DFT results

In4GaAs5 [#160]
functional: MACE-MPA-0+D3(BJ) (machine-learned potential)
unit cell volume (hexagonal axes): 828.6 Å³
number of formula units Z: 3